First-principles data

Mg5ZnO6 in C2/m, (10-1) surface; DFT-r2SCAN; surface semilocal electron affinity: 0.70 eV; surface semilocal ionisation energy: 5.16 eV
(010)-oriented AlAs3O6 surface in Cc; r2SCAN+rVV10; surface semilocal electron affinity: 2.83 eV; surface semilocal ionisation energy: 7.02 eV